V6O13 (Fmmm) / r2SCAN (remark: the magnetic order is undecided) / magnetic moment: 0.00 μB/atom
Zr5N6 (C2/m) / PBEsol / magnetic moment: 0.00 μB/atom
Ga2ZnLa5 (I4/mcm) / r2SCAN / magnetic moment: 0.14 μB/atom
Al2ReTi (Fm-3m) / r2SCAN / magnetic moment: 0.00 μB/atom
LuBiB2O6 (R-3) / HSE06 / magnetic moment: 0.00 μB/atom
NaCl-type SnS / r2SCAN+rVV10 / magnetic moment: 0.00 μB/atom
PaCaF6 (Fm-3m) / r2SCAN / magnetic moment: 0.12 μB/atom
PdPtEu4 (C2/m) / optB88-vdW+U+SOC / magnetic moment: 4.69 μB/atom
Mo2MgO5 (Cmcm) / r2SCAN / magnetic moment: 0.00 μB/atom
FeScSiSe (C2/m), superlattice with a 2 + 2 repeat / PBEsol / magnetic moment: 0.43 μB/atom
Cu2MoBr6 (R-3), -2.4% biaxial strain in the (0001) plane / HSE06+D3(BJ) / magnetic moment: 0.22 μB/atom
AlNiRuMn (F-43m), (110) surface, 6.2 Å slab / r2SCAN / magnetic moment: 1.09 μB/atom
VZrPtS6 (P3m1) / rev-vdW-DF2 / magnetic moment: 0.12 μB/atom
In3Sc12Y (P4/mmm) / r2SCAN / magnetic moment: 0.00 μB/atom
LiAt (F-43m) / r2SCAN+rVV10 / magnetic moment: 0.00 μB/atom
Ag2YF6 (Immm) / r2SCAN / magnetic moment: 0.11 μB/atom